With hybrid DFT (HSE06), we obtain for intermetallic Pt4CoNi (No. 129) (remark: another spin order may be lower) a total magnetic moment per formula unit of 4.49 μB.
Calculations on chromium sesquioxide (Cr2O3) (No. 56) with r²SCAN+U yield a total magnetic moment per formula unit of 0.00 μB.
With mTASK, we obtain for TiPt2Se4Te2 (No. 164) a total magnetic moment per formula unit of 0.22 μB.
With DFT (r2SCAN), we obtain for Ruddlesden-Popper SrSm2Al2O7 (remark: 4f moments left out) a total magnetic moment per formula unit of 0.00 μB.
Calculations on Cs3FeO3 (Amm2) with r²SCAN+rVV10 yield a total magnetic moment per formula unit of 0.00 μB.
Calculations on Mg2HgCdS4 (magnesium mercury cadmium sulfide) (No. 115) with r²SCAN+rVV10 yield a total magnetic moment per formula unit of 0.00 μB.
With DFT (r2SCAN), we obtain for Pt9Si (platinum silicide) (No. 12) a total magnetic moment per formula unit of 0.00 μB.
With DFT (r2SCAN), we obtain for intermetallic LuSc2Hf6 (No. 160) (remark: the magnetic order is undecided) a total magnetic moment per formula unit of 1.5 μB.
With DFT (r2SCAN), we obtain for CsK7Si8 (cesium potassium silicide) (No. 205) a total magnetic moment per formula unit of 0.00 μB.
Calculations on Cs4HfSeS3 (P-43n) with r²SCAN+rVV10 yield a total magnetic moment per formula unit of 0.00 μB.
Calculations on rock-salt LaSe (Fm-3m) with DFT (r2SCAN) yield a total magnetic moment per formula unit of 0.00 μB.
With r²SCAN+rVV10, we obtain for ZnAlPO (No. 129) a total magnetic moment per formula unit of 0.00 μB.
With DFT (r2SCAN), we obtain for SrCrGe3O9 (Cc) (remark: another spin order may be lower) a total magnetic moment per formula unit of 2.00 μB.
With PBEsol+SOC, we obtain for SrMn2SiGe (Cmcm) (remark: doubtful: the result may owe much to the strain of another method's geometry; another spin order may be lower) a total magnetic moment per formula unit of 6.36 μB.
Calculations on Sr2HfNbO6 (strontium hafnium niobium oxide) (No. 14) with r²SCAN+rVV10 yield a total magnetic moment per formula unit of 0.00 μB.
Calculations on PuNb2O8 (plutonium niobium oxide) (No. 12) with r²SCAN+U yield a total magnetic moment per formula unit of 2.00 μB.